First-principles data

With r²SCAN, we obtain for monoclinic BaCu(SeO3)2 [C2/c] (evaluated at temperature T = 300 K) a median speed (heat carriers along the worst direction) of 1.2 km/s and a median lifetime (heat carriers along the worst direction) of 6.1 ps.
Calculations on trigonal SrRu2O6 [P-31m] (evaluated at temperature T = 300 K) with r²SCAN yield a median speed (heat carriers along the best direction) of 2.2 km/s and a median lifetime (heat carriers along the best direction) of 8.6 ps.
Calculations on monoclinic CuCrHfS4 [Cm] (evaluated at temperature T = 600 K) with r²SCAN yield a median speed (heat carriers along the worst direction) of 1.7 km/s and a median lifetime (heat carriers along the worst direction) of 26 ps.
Calculations on monoclinic LiAg3Ru2O6 [C2/m] (evaluated at temperature T = 300 K) with r²SCAN yield a median speed (heat carriers along the best direction) of 3.3 km/s and a median lifetime (heat carriers along the best direction) of 23 ps.